Simulation summary

Compound  Space group  Theory  Unit-cell volume (hexagonal axes) [Å³]  Number of atoms in the cell
Al3Hf2Pd  R-3m  MACE-MPA-0 (machine-learned potential)  309.6  18